First-principles data

AMSET without the carriers' screening of phonons (r²SCAN's bands fitted to HSE06's, with spin-orbit coupling) run on beta-AgGaO₂ finished: mobility of electrons at 900 K by AMSET = 18 cm²/(V s), peak power factor with electrons at 900 K by AMSET = 3.1 μW/(cm K²), Seebeck coefficient with 10¹⁹ electrons per cm³ at 900 K by AMSET = -276 μV/K, peak figure of merit with electrons at 900 K for an assumed lattice = 0.23, mobility of electrons at 900 K by AMSET along the second-best axis = 18 cm²/(V s), rate at which polar phonons scatter electrons in the pure crystal at 900 K = 307.3 per ps
r2SCAN run on PbSb2O6-type SrSb₂O₆ [P-31m, No. 162] finished: gap slope with pressure = 46.6 meV/GPa, theoretical gap slope with log volume = -4.21 eV, theoretical least direct gap slope with log volume = -3.98 eV, hydrostatic bulk modulus = 90.5 GPa
HSE03 run on Pt₃In [I4/mmm, No. 139], +2.4% [110] uniaxial strain finished: theoretical band gap = 0.00 eV; vs expt.: unstrained Pt3In (Cu3Au type, Pm-3m): band gap = 0 eV (a metal, no gap)
HSE06 run on La₅YN₆ [C2/m, No. 12] finished: theoretical band gap = 0.82 eV
HSE06 run on ordered MgTe₀.₂₅Se₀.₇₅ [Pmn2₁, No. 31] finished: theoretical band gap = 3.49 eV
r2SCAN run on Ca₂Ir₂GaAl₃ [Cm, No. 8] finished: permittivity at 633 nm (ε1) = -9.1, permittivity at 633 nm (ε2) = 11
r²SCAN+U run on Ba₂TiMoO₆ [I4/mmm, No. 139] finished: energy above hull = 6 meV/atom, density = 6.47 g/cm³
r2SCAN run on Li₃CaGa₂ (100) surface [C2/m, No. 12] finished: surface energy = 0.51 J/m2
r2SCAN run on Zr₂TiGe₂ [P4/mbm, No. 127] finished: nearest neighbours (Ge–Ge) = 2.60 Å, nearest neighbours (Zr–Ge) = 2.72 Å, nearest neighbours (Ti–Ge) = 2.73 Å
r²SCAN shifted to the HSE06 gap run on SrCuTiSe₃ [Cmcm, No. 63] finished: refractive index at 589 nm (along a) = 3.36, refractive index at 589 nm (along b) = 2.74, refractive index at 589 nm (along c) = 3.42
r²SCAN+U run on MgNiO₂ [I4₁/amd, No. 141] finished: bulk modulus = 189 GPa
r²SCAN+D3(BJ) run on WMo₂S₆ [Cm, No. 8], freestanding sheet, 4 ML finished: cleavage energy = 0.47 J/m2